Simulation summary

formula; space group; method; result
tetragonal Fe3GeN; P-4m2; r2SCAN; "absolute value of eQV_zz/h at the nitrogen nucleus 0.044 MHz; highest pure quadrupole resonance frequency of nitrogen 0.033 MHz"
Sc2ZrAs; Cmcm; r2SCAN; "absolute value of eQV_zz/h at the arsenic nucleus 27.5 MHz; highest pure quadrupole resonance frequency of arsenic 13.8 MHz"
rhombohedral K3NaMgCl6; R-3c; r2SCAN+rVV10; "absolute value of eQV_zz/h at the sodium nucleus 1.47 MHz; highest pure quadrupole resonance frequency of sodium 0.734 MHz; principal component of the electric field gradient at the magnesium site -0.139 ×10²¹ V/m²; η of the EFG at Mg 0.00; absolute value of eQV_zz/h at the magnesium nucleus 0.669 MHz; highest pure quadrupole resonance frequency of magnesium 0.201 MHz"
tetragonal MgAgZnAl2; I4mm; r2SCAN; "absolute value of eQV_zz/h at the aluminum nucleus 0.775 MHz; highest pure quadrupole resonance frequency of aluminum 0.232 MHz"
monoclinic KHS3; P21; r2SCAN; "absolute value of eQV_zz/h at the hydrogen nucleus 0.079 MHz; highest pure quadrupole resonance frequency of hydrogen 0.063 MHz"
tetragonal CaAg2ZrF8; I-4; r2SCAN; "absolute value of eQV_zz/h at the zirconium nucleus 16.3 MHz; highest pure quadrupole resonance frequency of zirconium 4.88 MHz"
Ta2Mo; I4/mmm; r2SCAN; "absolute value of eQV_zz/h at the molybdenum nucleus 0.522 MHz; highest pure quadrupole resonance frequency of molybdenum 0.157 MHz"
hexagonal Mg3PdIn3; P63/mmc; r2SCAN; "absolute value of eQV_zz/h at the indium nucleus 46.2 MHz; highest pure quadrupole resonance frequency of indium 7.48 MHz"